Calculated properties

Compound  Symmetry  Case  Functional  Remark  Result
uranium titanium niobium oxide UTiNb$_2$O$_{10}$  Fddd, no. 70  at T = 300 K  r2SCAN  -  median phonon mean free path for heat conduction 5.6 nm; median v$_g$ (heat carriers) 2.3 km/s; median relaxation time τ of the heat carriers 3.3 ps
Cr$_2$IO$_8$Pa  Cmmm, no. 65  -  r2SCAN  -  Cr–O nearest-neighbor distance 1.97 Å; I–O nearest-neighbor distance 2.09 Å; Pa–O nearest-neighbor distance 2.11 Å
magnesium rhodium gallium boride Mg$_2$Rh$_5$GaB$_2$  P4/mbm, no. 127  positive charge carriers (holes)  r2SCAN with spin–orbit coupling  The undoped crystal's own electrons and holes change the coefficient by 10 μV/K or more up to 10²¹ per cm³ at 300 K, up to 10²¹ at 600 K and up to 10²¹ at 900 K, and the second set's often at heavier doping and lower temperature too. Those values hang on the overlap, and on giving electrons and holes the same relaxation time. r2SCAN can close a real gap  maximum PF/τ at 300 K 4.0 ×10¹⁰ W/(m K² s); maximum PF/τ at 600 K 11 ×10¹⁰ W/(m K² s); maximum PF/τ at 900 K 21 ×10¹⁰ W/(m K² s)
calcium boride Ca$_7$B$_2$  P6$_3$/m, no. 176  -  r2SCAN  -  magnetic moment per atom 0.0 Bohr magnetons per atom
Ca$_4$O$_{24}$Re$_2$Sr$_7$W$_2$  I4$_1$/a, no. 88  (1 1 2) surface plane  r2SCAN  may be polar  surface formation energy 0.9 J/m²
yttrium carbide Y$_3$C$_4$  P4/mnc, no. 128  -  r2SCAN  -  shear modulus G 75.2 GPa; Young's modulus 187 GPa; Poisson ratio (ν) 0.24; crystallographic density D$_x$ 4.96 g/cm³; bulk modulus B 120 GPa; universal anisotropy factor A$_U$ 0.23
potassium strontium copper chloride K$_2$SrCu$_2$Cl$_6$  C2/m, no. 12  -  r2SCAN+rVV10  -  electron density-of-states effective mass 0.49 mₑ; electron effective density of states (Nc) at 300 K 8.5e+18 per cm³; energy separation to the next conduction band 0.91 eV; hole effective mass 5.1 mₑ; m*$_{DOS}$,h 5.9 mₑ; effective density of states in the valence band at 300 K 3.6e+20 per cm³
strontium iron fluoride SrFeF$_5$  P2$_1$/c, no. 14  -  HSE06  -  ε$_{inf}$ 2.36; refractive index 1.54; refractive index anisotropy (Δn) 0.038; below-gap reflectance 0.045; electronic part of the polarisability (α$_{el}$) 7.00 Å³ per formula unit
C$_2$HfN$_2$TaZr$_2$  C2/m, no. 12  -  r2SCAN  -  mean distance d$_{avg}$ of the 6 nearest atoms from the Zr site 2.314 Å
BiCuO3  Pnma  neutral O vacancy, site 8d at 0.17 0.5 0.82, O-rich  r2SCAN  -  ΔE$_f$ 1.6 eV
Li4HI5  Cm  -  r2SCAN+rVV10 shifted to the HSE06 gap  -  static refractive index n(0) 1.82; ε$_{inf}$ 3.31; RI at 589 nm 1.86; long-wavelength birefringence 0.075; 589 nm birefringence 0.092; Abbe coefficient 25
copper nickel selenide Cu$_3$NiSe$_4$  P-43m, no. 215  -  r2SCAN  -  volume per atom 20 Å^3/atom
potassium gold fluoride K$_5$AuF$_8$  I-4, no. 82  -  HSE06  -  calculated E$_{gap}$ 3.8 eV
Ta-Nb-Mo compound Ta$_3$Nb$_2$Mo  P2$_1$/m, no. 11  -  r2SCAN  -  g(E$_F$) 1.00 per eV per atom
barium platinum arsenide Ba$_3$PtAs$_4$  Immm, no. 71  -  r2SCAN+rVV10  -  incompressibility 52 GPa
silver copper nickel fluoride AgCuNi$_2$F$_8$  Cmmm, no. 65  (0 1 0) surface plane, top layer F, then F and AgCuNi$_2$F$_4$  r2SCAN  -  surface formation energy 0.3 J/m²
potassium calcium uranium sulfide K$_4$CaU$_3$S$_{12}$  Im-3m, no. 229  -  r2SCAN+rVV10 shifted to the HSE06 gap  -  linear absorption coefficient (direct transitions, 589 nm) 34 per μm; ideal solar cell efficiency for a 0.5 μm thick absorber with direct absorption only 32.0 %
InP  -  Er substituting for In, 1-in-16 replacement  r2SCAN  -  net spin magnetic moment per cell 3 Bohr magnetons; maximum atom-resolved spin moment 2.848 Bohr magnetons
La-Sc compound LaSc$_4$  I4/m, no. 87  -  r2SCAN  -  largest sphere-integrated spin magnetic moment 0.17 Bohr magnetons
In$_2$S$_3$SeZn  P2/m, no. 10  -  r2SCAN+rVV10  -  bulk modulus B 40.9 GPa
P63/m Si3N4(11-20) on I-42d ZnGeAs2(101)  -  -  r2SCAN+rVV10 with HSE06 band edges  -  valence band step from ZnGeAs$_2$ to Si$_3$N$_4$ -2.32 eV; conduction band step from ZnGeAs$_2$ to Si$_3$N$_4$ 2.45 eV
C$_{15}$H$_{13}$N$_3$O$_2$S  P-1, no. 2  -  r2SCAN+rVV10  -  m$_e$* (2° from [100]) 5.5 mₑ
Ti-Ir-Zn compound Ti$_3$Ir$_2$Zn$_2$  Cmmm, no. 65  -  r2SCAN  -  g(E$_F$) 0.66 per eV per atom
titanium ruthenium arsenide TiRuAs  Pnma, no. 62  -  r2SCAN  -  mean Bader atomic volume of titanium 10.4 Å³; mean Bader atomic volume of ruthenium 17.3 Å³; mean Bader atomic volume of arsenic 17.1 Å³